Simulation summary

1. CaMg₂ZnF₈ (No. 65): r²SCAN lattice vibrational entropy at 50 K 16 J/(mol K), lattice vibrational entropy at 100 K 65 J/(mol K), lattice vibrational entropy at 200 K 178 J/(mol K), lattice vibrational entropy at 298 K 270 J/(mol K), lattice vibrational entropy at 600 K 461 J/(mol K), lattice vibrational entropy at 1000 K 608 J/(mol K)
2. Pd₄AuAs (No. 12): r²SCAN hull distance 39 meV per atom, atomization energy per atom 4.03 eV per atom, total DOS at the Fermi energy 0.38 per eV per atom, band-structure Sommerfeld coefficient γ_band 5.40 mJ/(mol K²), mass density 12.32 g/cm³, ΔHf (incl. SOC) -0.242 eV per atom
3. Ca₃Pd₅Al₂ (No. 127): r²SCAN hull distance 91 meV per atom, atomization energy per atom 4.13 eV per atom, total DOS at the Fermi energy 0.48 per eV per atom, band-structure Sommerfeld coefficient γ_band 11.2 mJ/(mol K²), mass density 6.04 g/cm³
4. Zr₂Rh₃In₂ (No. 166): r²SCAN hull distance 36 meV per atom, atomization energy per atom 5.41 eV per atom, total DOS at the Fermi energy 0.29 per eV per atom, band-structure Sommerfeld coefficient γ_band 4.76 mJ/(mol K²), mass density 9.09 g/cm³